DFT results

1. PbTiO3 (lead titanate) (C2/c), Ni_Ti defect, 4e site (0, 0.7, 0.25): r2SCAN with HSE06 band edges (remark: further charges may be stable) number of unpaired electrons per defect of charge +4 0.00, number of unpaired electrons per defect of charge +2 0.00, number of unpaired electrons per defect of charge 0 0.00, number of unpaired electrons per defect of charge -1 1, number of unpaired electrons per defect of charge -2 2
2. BiO(IO3) (bismuth oxyiodate) (Pca21), Va_Bi defect: r2SCAN+rVV10 with HSE06 band edges number of unpaired electrons per defect of charge +2 1, number of unpaired electrons per defect of charge +1 2, number of unpaired electrons per defect of charge -3 0.00
3. tetragonal yttrium oxyfluoride (P4/nmm), Y_i defect: r2SCAN with HSE06 band edges number of unpaired electrons per defect of charge +3 0.00, number of unpaired electrons per defect of charge +2 1, number of unpaired electrons per defect of charge +1 2, number of unpaired electrons per defect of charge 0 1, number of unpaired electrons per defect of charge -1 0.00
4. AgZn2InS4 (I-42m), Sn_In defect: r2SCAN with HSE06 band edges (remark: further charges may be stable) number of unpaired electrons per defect of charge +1 0.00, number of unpaired electrons per defect of charge 0 1
5. wurtzite InAs (P63mc), In on As's site: r2SCAN+rVV10 with HSE06 band edges number of unpaired electrons per defect of charge +1 1, number of unpaired electrons per defect of charge 0 2
6. La3CuSnSe7 (P63), Al_Sn defect: r2SCAN+rVV10 with HSE06 band edges (remark: further charges may be stable) number of unpaired electrons per defect of charge 0 1, number of unpaired electrons per defect of charge -1 0.00
7. Ba2GeO4 (barium orthogermanate) (P21/c), Va_Ge defect: r2SCAN with HSE06 band edges (remark: further charges may be stable) number of unpaired electrons per defect of charge +3 1, number of unpaired electrons per defect of charge +2 0.00, number of unpaired electrons per defect of charge +1 1, number of unpaired electrons per defect of charge 0 0.00, number of unpaired electrons per defect of charge -2 0.00, number of unpaired electrons per defect of charge -3 1
8. I-copper tungsten sulfide, Cl_S defect: r2SCAN+rVV10 with HSE06 band edges number of unpaired electrons per defect of charge +1 0.00, number of unpaired electrons per defect of charge 0 1, number of unpaired electrons per defect of charge -1 0.00
9. MgCd2Se2S (Cmc21), Cr_Mg defect: r2SCAN+rVV10 with HSE06 band edges number of unpaired electrons per defect of charge +2 2, number of unpaired electrons per defect of charge +1 3, number of unpaired electrons per defect of charge 0 4, number of unpaired electrons per defect of charge -1 5
10. K2NiF4-type Sr2HfO4, N_O defect, direct coordinates 0 0.5 0, Wyckoff symbol 4c: r2SCAN with HSE06 band edges (remark: further charges may be stable; The perfect crystal gains by a distortion that a defect or a carrier set off in another calculation, so it is probably unstable at 0 K, and these numbers are for the undistorted form) number of unpaired electrons per defect of charge +3 2, number of unpaired electrons per defect of charge +2 1, number of unpaired electrons per defect of charge +1 0.00, number of unpaired electrons per defect of charge 0 1, number of unpaired electrons per defect of charge -1 0.00
11. BaMoO3(SeO3) (P21/c), La_Ba defect: r2SCAN with HSE06 band edges (remark: further charges may be stable) number of unpaired electrons per defect of charge +1 0.00, number of unpaired electrons per defect of charge 0 1
12. Be2SnSiAs4 (I-4), Va_Sn defect: r2SCAN with HSE06 band edges (remark: further charges may be stable) number of unpaired electrons per defect of charge +1 1, number of unpaired electrons per defect of charge 0 0.00, number of unpaired electrons per defect of charge -2 2, number of unpaired electrons per defect of charge -3 1
13. LiVO2(TeO3) (P212121), vanadium-on-Te antisite: r2SCAN with HSE06 band edges number of unpaired electrons per defect of charge +1 0.00, number of unpaired electrons per defect of charge 0 1, number of unpaired electrons per defect of charge -1 2
14. Y2MoO3(SeO3)3 (P-1), Mg on Y's site, site 2i at 0.27 0.36 0.49: r2SCAN with HSE06 band edges number of unpaired electrons per defect of charge +2 1, number of unpaired electrons per defect of charge +1 0.00, number of unpaired electrons per defect of charge 0 1, number of unpaired electrons per defect of charge -1 0.00
15. ZnSiAsP (Cc), Mn on Zn's site: r2SCAN with HSE06 band edges (remark: further charges may be stable) number of unpaired electrons per defect of charge 0 5
16. antifluorite sodium sulfide (Fm-3m), Va_S defect: r2SCAN with HSE06 band edges (remark: further charges may be stable) number of unpaired electrons per defect of charge +2 0.00, number of unpaired electrons per defect of charge +1 1, number of unpaired electrons per defect of charge 0 0.00
17. Ba2MgAs2 (Cmc21), As_i defect: r2SCAN+rVV10 with HSE06 band edges number of unpaired electrons per defect of charge +1 0.00, number of unpaired electrons per defect of charge 0 1, number of unpaired electrons per defect of charge -1 0.00
18. IrSbAs (P21/c), Va_As defect: r2SCAN with HSE06 band edges (remark: further charges may be stable) number of unpaired electrons per defect of charge 0 1, number of unpaired electrons per defect of charge -1 0.00
19. orthorhombic Y2TiO5 (Pnma), interstitial Y: r2SCAN with HSE06 band edges (remark: further charges may be stable) number of unpaired electrons per defect of charge +3 0.00, number of unpaired electrons per defect of charge +2 1
20. KLaTe2 (R-3m), La_K defect: r2SCAN+rVV10 with HSE06 band edges (remark: further charges may be stable) number of unpaired electrons per defect of charge +2 0.00, number of unpaired electrons per defect of charge +1 1
21. Ba2ZnN2 (I4/mmm), C_N defect: r2SCAN with HSE06 band edges number of unpaired electrons per defect of charge +1 2, number of unpaired electrons per defect of charge 0 1, number of unpaired electrons per defect of charge -1 0.00
22. Mg8B5N10I (Imma), C_N defect, 16j, frac. coords. 0.14 0.12 0.1: r2SCAN with HSE06 band edges number of unpaired electrons per defect of charge 0 1, number of unpaired electrons per defect of charge -1 0.00
23. Al2SiO5 (Pnnm), O_i defect: r2SCAN with HSE06 band edges number of unpaired electrons per defect of charge +2 0.00, number of unpaired electrons per defect of charge +1 1, number of unpaired electrons per defect of charge 0 0.00, number of unpaired electrons per defect of charge -1 1, number of unpaired electrons per defect of charge -2 0.00
24. ordered Ba0.75Sr0.25O (Cmmm), N_O defect, Wyck. 4h, x/a = 0.26, y/b = 0, z/c = 0.5: r2SCAN with HSE06 band edges number of unpaired electrons per defect of charge +1 0.00, number of unpaired electrons per defect of charge 0 1, number of unpaired electrons per defect of charge -1 0.00